Computed values

Task: estimate the PBEsol+DMFT result for TaTiVSi$_{6}$ (space group Fmm2).
Answer: Sommerfeld coefficient γ 10.278 mJ/(mol K²)

Q: What does PBEsol+DMFT give for Co$_{2}$Al$_{2}$Cu$_{3}$ (space group I4mm)?
A: The Sommerfeld coefficient γ is 42.161 mJ/(mol K²).

Q: What does PBEsol+DMFT give for Lu$_{3}$Co$_{2}$Zn (space group P4/mmm) (constrained to the Y$_{3}$Co$_{2}$Zn lattice)?
A: The Sommerfeld coefficient γ is 20.376 mJ/(mol K²).

Q: What does PBEsol+DMFT give for VRu (space group P4/nmm)?
A: The Sommerfeld coefficient γ is 5.094 mJ/(mol K²).

Q: What does PBEsol+DMFT give for TaZrVN$_{3}$ (space group P$\bar{6}$) (constrained to the TaNbVN$_{3}$ lattice)?
A: The Sommerfeld coefficient γ is 5.580 mJ/(mol K²).

Task: estimate the PBEsol+DMFT result for TaTi2SiC4 (space group P3m1).
Answer: Sommerfeld coefficient γ 6.168 mJ/(mol K²)

Q: What does PBEsol+DMFT give for SnCo$_{3}$Ge$_{2}$ (space group P6/mmm)?
A: The Sommerfeld coefficient γ is 5.922 mJ/(mol K²).

Task: estimate the PBEsol+DMFT result for RbCo$_{2}$P$_{2}$ (space group I4/mmm) (constrained to the CsCo$_{2}$P$_{2}$ lattice).
Answer: Sommerfeld coefficient γ 6.240 mJ/(mol K²)

Q: What does PBEsol+DMFT give for Hf$_{2}$TaVC$_{4}$ (space group I4/mmm)?
A: The Sommerfeld coefficient γ is 9.968 mJ/(mol K²).

Q: What does PBEsol+DMFT give for Zr$_{3}$Co$_{3}$Zn$_{2}$Hg (space group Amm2)?
A: The Sommerfeld coefficient γ is 22.743 mJ/(mol K²).

Q: What does PBEsol+DMFT give for ZrNb$_{4}$VN$_{6}$ (space group R3)?
A: The Sommerfeld coefficient γ is 12.25 mJ/(mol K²).

Task: estimate the PBEsol+DMFT result for Ta$_{2}$MoOs (space group Fm$\bar{3}$m).
Answer: Sommerfeld coefficient γ 3.296 mJ/(mol K²)

Q: What does PBEsol+DMFT give for Ru$_{4}$Cu (space group I4/m)?
A: The Sommerfeld coefficient γ is 17.950 mJ/(mol K²).

Task: estimate the PBEsol+DMFT result for the (10$\bar{1}$0) surface of Fe$_{3}$Al$_{2}$Si (space group P6$_{3}$/mmc) (film thickness 4.1 Å).
Answer: Sommerfeld coefficient γ 119.34 mJ/(mol K²)

Task: estimate the PBEsol+DMFT result for TaTiN (space group P$\bar{3}$m1).
Answer: Sommerfeld coefficient γ 2.739 mJ/(mol K²)

Task: estimate the PBEsol+DMFT result for Cr$_{3}$Co (space group Pmmm).
Answer: Sommerfeld coefficient γ 15.016 mJ/(mol K²)

Q: What does PBEsol+DMFT give for NbO (space group R$\bar{3}$m)?
A: The Sommerfeld coefficient γ is 2.518 mJ/(mol K²).
Experiment gives NbO (ordered defect NaCl, Pm-3m) a Sommerfeld coefficient of 2.48 mJ/(mol K²).

Q: What does PBEsol+DMFT give for Pt4CoNiCu8 (space group P2/m)?
A: The Sommerfeld coefficient γ is 129.63 mJ/(mol K²).

Task: estimate the PBEsol+DMFT result for Ti$_{2}$SiAsTe$_{2}$ (space group P$\bar{4}$m2).
Answer: Sommerfeld coefficient γ 5.706 mJ/(mol K²)

Task: estimate the PBEsol+DMFT result for Fe$_{10}$B$_{4}$GaGe (space group I422).
Answer: Sommerfeld coefficient γ 248.0 mJ/(mol K²)

Q: What does PBEsol+DMFT give for Hf$_{4}$Ru$_{5}$Zn (space group P4/mmm)?
A: The Sommerfeld coefficient γ is 9.54 mJ/(mol K²).

Q: What does PBEsol+DMFT give for Sc$_{2}$RuAgC (space group P4/mmm)?
A: The Sommerfeld coefficient γ is 8.170 mJ/(mol K²).

Task: estimate the PBEsol+DMFT result for TiMoPt$_{2}$Al$_{4}$ (space group Pmmm).
Answer: Sommerfeld coefficient γ 17.928 mJ/(mol K²)

Task: estimate the PBEsol+DMFT result for ZrCoSn (space group P$\bar{6}$2m).
Answer: Sommerfeld coefficient γ 2.607 mJ/(mol K²)

Task: estimate the PBEsol+DMFT result for Ti$_{2}$V$_{2}$CN$_{3}$ (space group Cmmm) (uniaxial ε_[001] = +3.6%, ε$_{⊥}$ = 0).
Answer: Sommerfeld coefficient γ 13.664 mJ/(mol K²)

Q: What does PBEsol+DMFT give for SrRu$_{2}$S$_{4}$O$_{2}$ (space group C2)?
A: The Sommerfeld coefficient γ is 7.848 mJ/(mol K²).

Q: What does PBEsol+DMFT give for La$_{2}$NiSb (space group Pnma) (ε_[001] = -1%, uniaxial)?
A: The Sommerfeld coefficient γ is 9.400 mJ/(mol K²).

Task: estimate the PBEsol+DMFT result for Ni$_{4}$Si (space group I4/m).
Answer: Sommerfeld coefficient γ 14.505 mJ/(mol K²)

Task: estimate the PBEsol+DMFT result for the (001) surface of NiAu$_{2}$ (space group C2/m) (film thickness 6.7 Å).
Answer: Sommerfeld coefficient γ 22.554 mJ/(mol K²)

Q: What does PBEsol+DMFT give for NiAs-type NbS (space group P6$_{3}$/mmc) (atoms initially in the NiAs-type arrangement)?
A: The Sommerfeld coefficient γ is 3.518 mJ/(mol K²).

Task: estimate the PBEsol+DMFT result for NaNiO$_{2}$ (space group P2$_{1}$/c).
Answer: Sommerfeld coefficient γ 38.504 mJ/(mol K²)

Q: What does PBEsol+DMFT give for the (110) surface of FeSi$_{2}$ (space group Fm$\bar{3}$m) (film thickness 3.8 Å)?
A: The Sommerfeld coefficient γ is 3.687 mJ/(mol K²).